DFT (r2SCAN) gives Y4NbN5 (I4) an Y-4d N(E$_{F}$) per eV per Y atom of 0.24, a Nb-4d N(E$_{F}$) per eV per Nb atom of 1.09 and a N-2p N(E$_{F}$) per eV per N atom of 0.12.